Computed values

Task: estimate the HSE06 result for rock-salt YN.
Answer: unit cell volume (Z = 4) 116.4 Å³ and volume per atom 14.55 Å³

Task: estimate the r2SCAN result for Ga4NP2As (Cm, #8).
Answer: cell volume V (Z = 2) 292.0 Å³

Task: estimate the rev-vdW-DF2 result for Ga8Se3S5 (Cm, #8).
Answer: unit-cell volume 734.6 Å³ and number of formula units Z 2

Task: estimate the r2SCAN result for Y3Sc7O14 (P1, #1).
Answer: volume of the unit cell 279.1 Å³ and number of atoms in the cell 24

Task: estimate the PBE+D3(BJ) result for Cu2GeSe3 (Cc).
Answer: unit cell volume (Z = 4) 520.8 Å³

Q: What does r2SCAN+rVV10 give for RhIn3 (P4_2/mnm, #136)?
A: The unit-cell volume (16 atoms) is 349.8 Å³ and the volume per atom is 21.86 Å³.

Task: estimate the LDA result for SiRu2O6 (P-31m, #162) (remark: doubtful).
Answer: volume of the unit cell 80.15 Å³, number of atoms in the cell 9 and volume per atom 8.905 Å³

Q: What does r2SCAN+rVV10 give for Cu13Ti5Se16 (I-4)?
A: The conventional cell volume is 1417 Å³ and the number of atoms in the cell is 68.

Task: estimate the MACE-MPA-0+D3(BJ) (machine-learned potential) result for demicheleite-(Cl) (BiSCl) (remark: doubtful: it relaxed to a cell whose proportions differ from the given one's by over 8%).
Answer: cell volume V 315.9 Å³, number of atoms in the cell 12 and volume per atom 26.32 Å³

Q: What does r2SCAN+U+rVV10 give for MnZrF6 (C2/m, #12)?
A: The unit cell volume is 220.3 Å³ and the number of atoms in the cell is 16.

Task: estimate the r2SCAN result for Cs3RbSn4 (R3m, #160).
Answer: unit cell volume (hexagonal axes) 1220 Å³ and number of formula units Z 3

Q: What does PBEsol give for Cs3Bi (P6_3/mmc, #194)?
A: The unit cell volume is 413.0 Å³ and the number of formula units Z is 2.

Task: estimate the r2SCAN result for Y2MgFeC (P4/mmm).
Answer: cell volume V (5 atoms) 97.40 Å³

Q: What does PBEsol give for ScTaGa2As2 (F222)?
A: The unit-cell volume is 399.1 Å³ and the number of atoms in the cell is 24.

Q: What does HSE06 give for scheelite-type KRuO4?
A: The volume of the conventional unit cell is 424.3 Å³ and the number of atoms in the cell is 24.

Q: What does HSE06 give for La2Hf2O7 (P2_1, #4)?
A: The cell volume V (Z = 4) is 627.4 Å³ and the volume per atom is 14.26 Å³.